At the RPBE level, Ir2S3 (iridium sesquisulfide) (#60) shows a volume of the unit cell of 325.6 Å³ and a number of atoms in the cell of 20. According to r2SCAN, Mo24IrSi7 (Im-3) has a volume of the unit cell of 939.5 Å³, a number of formula units Z of 2 and a volume per atom of 14.68 Å³. At the r2SCAN+rVV10 level, FeOCl·H2O (#2) shows a volume of the unit cell (12 atoms) of 136.3 Å³ and a volume per atom of 11.36 Å³. According to PBEsol, ZrSiC2 (#186) has a volume of the unit cell (8 atoms) of 104.9 Å³. According to PBEsol, HgMg5O6 (#12) has a volume of the unit cell of 247.0 Å³ and a number of atoms in the cell of 24. According to r2SCAN, weberite (AlMgNa2F7) has a volume of the unit cell (Z = 4) of 511.7 Å³. According to PBE, SnCd2F6 (I4/mmm) has a volume of the unit cell of 265.7 Å³ and a number of atoms in the cell of 18. According to MACE-MPA-0 (machine-learned potential), BaGa2O4 (barium gallate) (#227) has a volume of the unit cell of 797.6 Å³ and a number of atoms in the cell of 56. At the MACE-MPA-0 (machine-learned potential) level, Au2InSb (#59) shows a volume of the unit cell (8 atoms) of 190.5 Å³ and a volume per atom of 23.81 Å³. At the r2SCAN level, Al2Cd3Si3O12 garnet shows a volume of the unit cell (Z = 8) of 1653 Å³. According to r2SCAN, Zn2NaK3Ge2 (#6) has a volume of the unit cell of 233.3 Å³ and a number of formula units Z of 1. According to HSE06, Au2ScAgSi2 (#38) has a volume of the unit cell (Z = 2) of 210.6 Å³. According to PBEsol, Pt3Co (#139) has a volume of the unit cell of 112.4 Å³ and a number of formula units Z of 2. At the r2SCAN+U level, ZnCuF4 (#65) shows a volume of the unit cell (Z = 2) of 135.7 Å³. According to PBEsol, δ-hafnium mononitride has a volume of the unit cell (8 atoms) of 90.93 Å³. At the MACE-MPA-0 (machine-learned potential) level, HfZr2TiN4 (Pmm2) shows a volume of the unit cell of 92.05 Å³ and a number of atoms in the cell of 8.